Computed values

With r2SCAN meta-GGA, we obtain for the (211) face of skutterudite RhAs<sub>3</sub> (terminated by half a plane of Rh, with As beneath) a specific surface energy of 1.38 J/m^2. Calculations on Tl<sub>2</sub>ZrB<sub>2</sub>O<sub>6</sub> (R-3m) with r2SCAN+rVV10 yield a theoretical bandgap of 3.96 eV. Calculations on FeCoPt (P-6m2) with AM05 yield a net magnetic moment μ of 1.63 μB/atom. With r2SCAN meta-GGA, we obtain for AlCuTeSe (I2<sub>1</sub>2<sub>1</sub>2<sub>1</sub>) a K/G of 2.16, a longitudinal elastic wave velocity (v<sub>l</sub>) of 4.46 km/s, a speed of sound (transverse waves) of 2.39 km/s, a mean sound speed of 2.67 km/s, a Debye characteristic temperature of 273 K and a lower limit of lattice thermal conductivity of 0.61 W/(m·K). With r2SCAN+rVV10, we obtain for Y<sub>6</sub>GeBi<sub>2</sub>Te<sub>3</sub> (C2/m) a NN Y–Ge separation of 2.85 Å, a NN Y–Bi separation of 3.07 Å and a NN Y–Te separation of 3.07 Å. Calculations on CaMnTi<sub>8</sub>P<sub>12</sub>O<sub>48</sub> (R-3) with r2SCAN+U yield a bulk modulus B<sub>0</sub> of 88 GPa. With DFT (PBEsol), we obtain for L12 PtFe<sub>3</sub> a lowest Γ-point phonon frequency excluding acoustic modes (imaginary reported as negative) of 142.2 cm⁻¹. Calculations on the (001) face of Na(CH<sub>4</sub>ON<sub>2</sub>)Cl·H<sub>2</sub>O (C2) (H-terminated, with O beneath, from the bulk band edges) with HSE06 hybrid DFT yield a valence band maximum below the vacuum level of 6.88 eV. Calculations on C<sub>10</sub>H<sub>12</sub>O<sub>3</sub> (P-1) with r2SCAN+rVV10 yield an average Bader charge of C of 0.25 e, an average Bader charge of H of 0.09 e and an average Bader charge of O of -1.22 e. With r2SCANh, we obtain for Zn<sub>2</sub>HgMg<sub>2</sub>Se<sub>5</sub> (I-4m2) a low-frequency dielectric constant of 10.1. With r2SCAN meta-GGA, we obtain for Mo<sub>3</sub>W<sub>2</sub> (I4/mmm) a real part of the dielectric constant at a wavelength of 633 nm of 3.6 and an absorptive part ε<sub>2</sub> of the complex permittivity for 633 nm light of 30. Calculations on europium nickel phosphide (EuNi$_{2}$P$_{2}$) (#139) with r2SCAN meta-GGA yield an EFG tensor eigenvalue V<sub>zz</sub> for Eu of -1.76 ×10²¹ V/m², a (V<sub>xx</sub> − V<sub>yy</sub>)/V<sub>zz</sub> at the Eu site of 0.00, a magnitude of e²qQ/h at the Eu site of 38.5 MHz, a highest pure quadrupole resonance frequency of europium of 11.5 MHz, an EFG tensor eigenvalue V<sub>zz</sub> for Ni of 1.39 ×10²¹ V/m² and a (V<sub>xx</sub> − V<sub>yy</sub>)/V<sub>zz</sub> at the Ni site of 0.00. Calculations on MnLiRb<sub>2</sub>Br<sub>5</sub> (Cmc2<sub>1</sub>) with r2SCAN+U+rVV10 shifted to the HSE06 gap yield a direct absorption onset at α = 1 μm⁻¹ of 4.92 eV, a theoretical offset of the absorption onset above the band gap of 0.31 eV, a direct absorption onset at α = 10 μm⁻¹ of 5.67 eV, an absorption coefficient at 589 nm from direct transitions of 0.00 per μm and a maximum theoretical PV efficiency for a 0.5-micrometer-thick absorber (direct absorption only) of 0.0 %. Calculations on NiV<sub>3</sub>Nb<sub>2</sub> (R-3m) with r2SCAN meta-GGA yield an average Bader charge of Nb of 0.53 e, an average Bader charge of V of 0.09 e and an average Bader charge of Ni of -1.34 e. Calculations on AgGeF6 (P-1) with r2SCAN meta-GGA yield a net magnetic moment μ of 0.00 μB/atom. With r2SCAN+rVV10 with HSE06 band edges, we obtain for the ZnTiO<sub>3</sub>(0001) [R-3]/ThS<sub>2</sub>(001) [Pnma] interface a valence-band edge of ZnTiO<sub>3</sub> above that of ThS<sub>2</sub> of -2.70 eV and a conduction-band edge of ZnTiO<sub>3</sub> above that of ThS<sub>2</sub> of 0.41 eV. Calculations on InPd<sub>2</sub>Zr<sub>3</sub> (P4/mmm) with r2SCAN meta-GGA yield a magnitude of e²qQ/h at the In site of 265 MHz and a highest pure quadrupole resonance frequency of indium of 44.1 MHz. With r2SCAN meta-GGA, we obtain for CdMnSrP (P4/nmm) a net magnetic moment μ of 1.03 μB/atom. With HSE06 hybrid DFT, we obtain for magnesium substituted for gallium at the interface of InAs grown on GaSb(001) (1.33×10¹⁴ per cm²) an E<sub>rel</sub> (Ga site, GaSb interior, main interface site = 0) of 0.05 eV, an energy of the Ga-site substitutional defect in the fourth atomic layer on the GaSb side, relative to the primary interface site of 0.04 eV and a dopant energy on the Ga lattice site in the second GaSb atomic layer from the interface, relative to the primary interface site of 0.00 eV. Calculations on ZnRh<sub>6</sub>Co (C2/m) with r2SCAN meta-GGA yield an average volume per atom of 13.4 Å^3/atom. Calculations on MgLaRbTe<sub>3</sub> (Cmcm) with r2SCAN+rVV10 yield an electron effective mass along [100] of 0.38 m_0, an electron effective mass along [010] of 0.91 m_0 and an electron effective mass along c of 1.2 m_0. Calculations on La2Pt4Ga3Sb (P-4m2) with r2SCAN meta-GGA yield an EFG tensor eigenvalue V<sub>zz</sub> for La of 5.13 ×10²¹ V/m², a (V<sub>xx</sub> − V<sub>yy</sub>)/V<sub>zz</sub> at the La site of 0.65, a magnitude of e²qQ/h at the La site of 25.5 MHz, a highest pure quadrupole resonance frequency of lanthanum of 5.23 MHz, an EFG tensor eigenvalue V<sub>zz</sub> for Sb of -11.8 ×10²¹ V/m² and a (V<sub>xx</sub> − V<sub>yy</sub>)/V<sub>zz</sub> at the Sb site of 0.00. With r2SCAN+rVV10, we obtain for Pd3As2S8 (P-3m1) an exfoliation energy per unit area of 28.1 meV/Å^2, an E<sub>exfol</sub>/atom of 89 meV/atom, an ionization potential of the 2D sheet of 6.74 eV and an electron affinity of the monolayer of 4.97 eV. With r2SCAN+rVV10 shifted to the HSE06 gap, we obtain for (CH<sub>3</sub>NH<sub>3</sub>)<sub>2</sub>NaRuBr<sub>6</sub> (C2/m) a zero-frequency electronic refractive index of 1.88, an electronic contribution to the dielectric constant of 3.55, an index of refraction n for 589 nm light of 2.09, a Δn (long-wavelength limit) of 0.043, a refractive-index anisotropy at 589 nm of 0.296 and a direct absorption onset at α = 1 μm⁻¹ of 2.09 eV.